tetragonal Ag₅BrI₄ in I4/mmm, -2% (110) biaxial strain by hybrid DFT (HSE06) => computed smallest direct gap 3.159 eV
tetragonal Mg₂N₄SiSn in I4̄2m, at 10 gigapascals by r²SCAN-L => computed smallest direct gap 2.443 eV